First-principles data

AlIn$_{4}$P$_{4}$As (Imm2, #44) | rev-vdW-DF2 | unit-cell volume 515.5 Å³ | number of atoms in the cell 20 | volume per atom 25.78 Å³